[r2SCAN meta-GGA] tetragonal PdPt2Ni2Co (space group I-4m2, tetragonal): unit cell volume (24 atoms) = 314.5 Å³
[rMS-RPBEl] tetragonal BiPd6Ta (space group P4/mmm, tetragonal): unit cell volume (Z = 1) = 129.7 Å³